Calculated properties

Calculations on MgLaNS (Pmc2_1) with vdW-DF2 (remark: doubtful: the gap is so narrow that the bands may be crossed or inverted) yield a computed VBM–CBM gap of 0.14 eV. Calculations on electrons in Ag5AuF6 (C2/m) with HSE06+SOC yield a thermoelectric power (TEP) at 900 K with doping of 1e+18 per cubic centimetre of -653 uV/K, a thermoelectric power (TEP) at 900 K with doping of 1e+19 per cubic centimetre of -455 uV/K, a thermoelectric power (TEP) at 900 K with doping of 1e+20 per cubic centimetre of -260 uV/K and a thermoelectric power (TEP) at 900 K with doping of 1e+21 per cubic centimetre of -90 uV/K. Calculations on MgLu2GeO6 (R3) (-1.2% biaxial strain in the (0001) plane) with r²SCAN yield a cell parameter a of 5.265 Å, a cell parameter along the c axis of 13.66 Å, a crystal density of 8.249 g/cc, a nearest-neighbor distance averaged over all atoms of 1.962 Å, a minimum first-shell coordination distance d_min of O of 1.872 Å and a longest O–X distance (X = first-shell neighbor) of 2.307 Å. Calculations on Tl3Ce3FeSe8 (R-3m) with r²SCAN+rVV10 yield a thallium 6s density of states at the Fermi energy per eV per thallium atom of 0.003, a thallium 6p density of states at the Fermi energy per eV per thallium atom of 0.005, a cerium 5d density of states at the Fermi energy per eV per cerium atom of 0.009, a cerium 4f density of states at the Fermi energy per eV per cerium atom of 4.63, an iron 3d density of states at the Fermi energy per eV per iron atom of 0.005 and a selenium 4p density of states at the Fermi energy per eV per selenium atom of 0.006. Calculations on Ti2CoNi9 (P4/mmm) with r²SCAN yield an imaginary part of the dielectric constant due to interband transitions at 0.5 eV of 47, an imaginary part of the dielectric constant due to interband transitions at 0.75 eV of 39, an imaginary part of the dielectric constant due to interband transitions at 1 eV of 56, an imaginary part of the dielectric constant due to interband transitions at 1.25 eV of 55, an imaginary part of the dielectric constant due to interband transitions at 1.5 eV of 59 and an imaginary part of the dielectric constant due to interband transitions at 2 eV of 35. With r²SCAN, we obtain for SrHfTeO6 (P-31c) an average vibrational frequency of the strontium atoms of 125 cm^-1, an average vibrational frequency of the hafnium atoms of 155 cm^-1, an average vibrational frequency of the tellurium atoms of 258 cm^-1 and an average vibrational frequency of the oxygen atoms of 455 cm^-1. With r²SCAN, we obtain for YNiP (P-6m2) a density of electronic states at ε_F of 0.51 per eV per atom. Calculations on BaEuCu2Se2F2 (P4mm) with r²SCAN yield a volume of 19.1 Å³/atom. Calculations on silver tetrathioarsenate (Ag3AsS4) (Pmn2_1) with HSE06 yield a computed VBM–CBM gap of 1.72 eV. With r²SCAN+rVV10, we obtain for Y2SiS (I41/amd) a volume of 23.1 Å³/atom. Calculations on V3AuC (Pm-3m) with r²SCAN yield a ħω_p of 1.61 eV, an rms band velocity at the Fermi level of 2.04 ×10⁵ m/s and a product of resistivity and mean free path of 41.6 ×10⁻¹⁶ Ω m². With WC, we obtain for MgLaPd2 (P4/mmm) a min. optical phonon freq. at Γ (imag. as negative) of 81.51 cm^-1. With rVV10, we obtain for Co2CrSe4 (P-42m) a volume of 21.7 Å³/atom. With r²SCAN+SOC, we obtain for p-type transport in BaLa2TiN4 (Cmcm) (remark: The undoped crystal's own electrons and holes change the coefficient by 10 μV/K or more up to 10¹⁸ per cm³ at 900 K, and the second set's often at heavier doping and lower temperature too. Those values hang on the gap, and on giving electrons and holes the same relaxation time. r2SCAN usually makes a gap too narrow. HSE06 gives these bands a gap of 1.95 eV) a thermoelectric power (TEP) at 600 K with doping of 1e+18 per cubic centimetre of 767 uV/K, a thermoelectric power (TEP) at 600 K with doping of 1e+19 per cubic centimetre of 569 uV/K, a thermoelectric power (TEP) at 600 K with doping of 1e+20 per cubic centimetre of 371 uV/K and a thermoelectric power (TEP) at 600 K with doping of 1e+21 per cubic centimetre of 175 uV/K. With r²SCAN, we obtain for TiWFe3Be (P6_3mc) a volume of 12.0 Å³/atom. With r²SCAN, we obtain for Ba5Pu2O12 (P-1) a total magnetic moment per atom of 0.00 μ_B/atom.